1. CrPtF₆ in P-1, constrained to the CuPtF₆ lattice: PBEsol (remark: doubtful) largest spin moment on one atom 2.254 μB
2. CsH2I in Pmmn: PBEsol0 calculated band gap 6.1 eV
3. ordered AgIn₀.₅Ga₀.₅Te₂ in I-4: r2SCAN density 5.84 g/cm³, energy above competing phases 1 meV/atom, cohesive energy 2.86 eV/atom
4. CaLaPt₂As₂ in P-3m1: r2SCAN electrons per atom (filled shells, As 4s) 1.6, band centre from the Fermi level (filled shells, As 4s) -11.37 eV, electrons per atom (filled shells, As 4p) 3.9, band centre from the Fermi level (filled shells, As 4p) -3.30 eV
5. κ-Hf₉Mo₄P: r2SCAN magnetic moment 0.0 μB per atom
6. NaAgPuCl₅ in C2/c: r²SCAN+rVV10 sizes of spin moments (with spin-orbit coupling, Pu) 4.54 μB, net spin moment (with spin-orbit coupling) 4.86 μB per formula unit
7. LuNi6Se8 in Fm-3m: r2SCAN Poisson's ratio (Hill average) 0.451, longitudinal speed of sound in a polycrystal 3.918 km/s, transverse speed of sound in a polycrystal 1.167 km/s, elastic Debye temperature 137.6 K
8. ScMgPdSn in F-43m: r2SCAN states at the Fermi level 0.35 per eV per atom
9. NbRhPd₂ in I4/mmm: r2SCAN formation energy -0.4 eV per atom
10. TlEuBr₃ in Cmcm: r²SCAN+rVV10 electrons per atom (filled shells, Tl 6s) 1.9, band centre from the valence band top (filled shells, Tl 6s) -6.26 eV, electrons per atom (filled shells, Tl 6p) 0.8, electrons per atom (filled shells, Eu 5d) 1.2, electrons per atom (filled shells, Eu 4f) 7.0, band centre from the valence band top (filled shells, Eu 4f) -0.09 eV
11. CaAg₂HfF₈ in Pmmm: r2SCAN energy above hull 66 meV/atom, cohesive energy 4.87 eV/atom, density 5.87 g/cm³, formation energy with spin-orbit coupling -3.102 eV/atom
12. Dy₄NiHg in F-43m: PBEsol+DMFT at 600 K with a fixed double counting (remark: 4f levels left out) magnetic ions' share of the states at the poorer edge of the gap by DMFT, taken as 0 if there is no gap or a wide band sets it 0.00 %
13. PrCuS₂ in P2₁/c: r²SCAN shifted to the HSE06 gap (remark: 4f levels left out) calculated onset above band gap 0.07 eV, onset of direct absorption at 10 per μm 2.78 eV, direct absorption at 589 nm 0.87 per μm, efficiency of an ideal solar cell 0.5 μm thick by direct absorption 19.5 %
14. CuFeCr₄Se₈ in F-43m, 300 K: r2SCAN frequency below which heat is carried (50%) 46 cm-1, frequency below which heat is carried (90%) 91 cm-1
15. LiNpSbS₄ in Imma: r²SCAN+rVV10 largest spin moment within a sphere 2.94 μB
16. YInV₂O₈ in I-4m2: r2SCAN energy above hull 46 meV/atom, cohesive energy 5.96 eV/atom, density 4.70 g/cm³
17. SrMgPaN₃ in P2₁/m: r2SCAN nearest neighbours (Mg–N) 2.07 Å, nearest neighbours (Pa–N) 2.22 Å, nearest neighbours (Sr–N) 2.53 Å
18. FeCr₂Te₄ in C2/m: r2SCAN magnetisation 0.67 T, spin polarisation at Fermi level -35 %
19. BaCa₂BiAs in P4mm, holes: HSE06+SOC Seebeck coefficient at 600 K (doping 1e+18 per cm³) 615 μV/K, Seebeck coefficient at 600 K (doping 1e+19 per cm³) 418 μV/K, Seebeck coefficient at 600 K (doping 1e+20 per cm³) 229 μV/K, Seebeck coefficient at 600 K (doping 1e+21 per cm³) 85 μV/K
20. NaBa₂ReO₆ in Fm-3m: r2SCAN shear modulus 54 GPa, Young's modulus 135 GPa
21. ScTaCo2Sb2 in Pmn21: r2SCAN highest polar longitudinal frequency 310 cm-1
22. Zn₄B₆O₁₂S(100) slab in I-43m, top layer a half-occupied layer of B, then 2 Zn: r2SCAN outer atoms move out from slab middle (B) 0.35 Å
23. I4/mcm Ir₃Si(001)/P4/nmm SrTiN₂(001) interface: r²SCAN+rVV10 with HSE06 band edges (remark: this method failed a lab check: a barrier's change between two metals on one substrate) electron barrier 0.18 eV, hole barrier 1.74 eV
24. Ta₄MnP in P4/mcc: PBEsol formation energy -0.4 eV per atom